| Compound | Space group | System | Functional | Result |
|---|---|---|---|---|
| YNi2Sn2 | P4/nmm | - | r²SCAN | theoretical band gap Eg 0.0 eV |
| BaGe4O9 | P321 | 600 K | r²SCAN | median group velocity of heat-carrying phonons along the direction of highest thermal conductivity 1.7 km/s; median τ of heat-carrying phonons along the κ_max direction 3.6 ps |
| La2Sc4Bi2S | Cm | - | BEEF-vdW | mean density of states in a window of roughly ±0.2 eV centred on EF 1.100 states/eV per atom |
| SrAgTeF | P4/nmm | positive charge carriers (holes) | HSE06 + spin-orbit coupling | maximum power factor divided by relaxation time at room temperature 5.5 ×10¹⁰ W/(m K² s); maximum power factor divided by relaxation time at 600 K 18 ×10¹⁰ W/(m K² s); maximum power factor divided by relaxation time at 900 K 34 ×10¹⁰ W/(m K² s) |